Calculated properties

We ran r2SCAN on Nb6MoIr (space group Amm2) and found that its width of hyperbolic range is 0.00 eV and its mean interband ε2 from 800 to 2500 nm is 69.
We ran r2SCAN on HfNb2 (space group No. 139) and found that its width of hyperbolic range is 0.00 eV and its mean interband ε2 from 800 to 2500 nm is 46.
We ran r2SCAN on CaLaNi4Sn2 (space group No. 187) and found that its width of hyperbolic range is 0.00 eV and its mean interband ε2 from 800 to 2500 nm is 19.
We ran r2SCAN on LaRhH2 (space group No. 123) and found that its width of hyperbolic range is 0.00 eV and its mean interband ε2 from 800 to 2500 nm is 9.0.